DFT (r2SCAN) run on cerussite (PbCO3) [Pnma, no. 62] finished: calculated Eg^dir (with SOC) = 3.63 eV [experiment: band gap = 4.4 eV]
r2SCAN+U run on K2FeP2O7 [P-42_1m, no. 113] finished: calculated bandgap = 3.4 eV